Calculated properties

Crystal  Symmetry  Method  Remark  Result
Ge5SSe2Te2  R3m  DFT-r2SCAN  -  cell volume V (hexagonal axes) 744.8 Å³; number of atoms in the cell 30; volume per atom 24.83 Å³
Cu3In2  P-3m1  DFT-PBEsol  -  volume of the unit cell (Z = 1) 81.67 Å³
Mg2SnCdS4  C2/m  DFT-PBEsol  -  unit cell volume (16 atoms) 314.5 Å³; volume per atom 19.66 Å³
In4N2PAs  Pmm2  DFT-r2SCAN  -  volume of the unit cell 166.1 Å³; number of formula units Z 1
YAu4  I4/m  DFT-r2SCAN  -  volume of the conventional unit cell (10 atoms) 191.4 Å³; volume per atom 19.14 Å³
Cu5Si2  C2/m  DFT-r2SCAN  -  unit cell volume (Z = 12) 1007 Å³
Mg2Zn2S3Se  P3m1  PET-OMat-S (machine-learned potential)  -  conventional cell volume 180.3 Å³; number of formula units Z 1
MgIn2GeN4  I-42m  DFT-HSE06  -  conventional cell volume (16 atoms) 216.2 Å³; volume per atom 13.51 Å³
hexagonal FeGe  P6/mmm  RPBE  -  volume of the conventional unit cell (Z = 3) 88.86 Å³
Mg3CuO4  Pm-3m  DFT (LDA)  -  volume of the conventional unit cell 72.31 Å³; number of formula units Z 1; volume per atom 9.039 Å³
ordered GaTe0.5Se0.5  Pm  PET-OMAD-S+D3(BJ) (machine-learned potential)  -  unit cell volume (8 atoms) 203.4 Å³
MgYCo4  F-43m  HSE12s  doubtful  conventional cell volume 414.4 Å³; number of atoms in the cell 24
Zr3Ti2O10  I4/mmm  rigid-ion Morse (force field)  -  volume of the conventional unit cell (30 atoms) 319.5 Å³; volume per atom 10.65 Å³
Co2CuNi2Al5  Amm2  PET-OMat-S (machine-learned potential)  -  cell volume V (Z = 2) 241.5 Å³
wurtzite silicon carbide  -  Vashishta (force field)  -  unit-cell volume (Z = 2) 40.69 Å³
Ni3PtCu4  P2/m  DFT-r2SCAN  -  volume of the unit cell (8 atoms) 93.55 Å³; volume per atom 11.69 Å³
Ta2CoRu5  I4/mmm  OFR2  -  conventional cell volume (Z = 2) 223.7 Å³; volume per atom 13.98 Å³
BaAg2Sb2  P4/nmm  DFT-r2SCAN  -  volume of the conventional unit cell (10 atoms) 273.3 Å³
SnGe8C  R3m  r²SCAN+rVV10  -  conventional cell volume (hexagonal axes, Z = 3) 647.7 Å³
Zr6Sn2C  Fm-3m  DFT-r2SCAN  -  conventional cell volume 738.0 Å³; number of formula units Z 4
CsK3NiO4  Cm  DFT-HSE06  -  conventional cell volume (18 atoms) 356.2 Å³
HfTaCoNi  Amm2  SevenNet-0 (machine-learned potential)  -  cell volume (8 atoms) 121.5 Å³; volume per atom 15.18 Å³
TiCuGa2  P4/mmm  PET-OMAD-S (machine-learned potential)  -  unit cell volume 56.09 Å³; number of atoms in the cell 4; volume per atom 14.02 Å³
La2Pd2Cu3  C2/m  DFT-r2SCAN  -  unit-cell volume (14 atoms) 281.8 Å³
Al3VO6  C2  r²SCAN+U  -  unit cell volume (Z = 8) 712.0 Å³; volume per atom 8.900 Å³
CsPd5SnS2  P4/mmm  r²SCAN+rVV10  -  cell volume V (9 atoms) 175.0 Å³
ferric oxyhydroxide  P21/c  r²SCAN+U  -  volume of the unit cell (16 atoms) 133.1 Å³
CrUTiO6  P312  DFT-r2SCAN  -  unit cell volume (9 atoms) 103.9 Å³
AlB2-type LuB2  P6/mmm  DFT-r2SCAN  -  cell volume (Z = 1) 33.33 Å³; volume per atom 11.11 Å³
Ba3Pt4Au11  P-62m  DFT-r2SCAN  -  cell volume (Z = 1) 384.3 Å³
CaSnPb2  P4/mmm  DFT-r2SCAN  -  conventional cell volume 115.2 Å³; number of formula units Z 1; volume per atom 28.81 Å³
La3Y3P2As4  C2  DFT-PBEsol  -  volume of the unit cell 612.2 Å³; number of formula units Z 2